Simulation summary

formula & symmetry & functional & electrical resistivity due to phonon scattering at room temperature in the direction of highest conductivity, calculated with r²SCAN [μΩ cm] \\
\hline
sodium tantalum hydride Na2TaH6 & P-62m, hexagonal & r2SCAN & 48.15 \\